Calculated properties

| compound | space group | case | method | theoretical band gap [eV] |
|---|---|---|---|---|
| Cs$_2$LiNF$_6$ | Fm$\bar{3}$m | at p = 6 GPa | GW (G₀W₀@PBEsol) | 5.05 |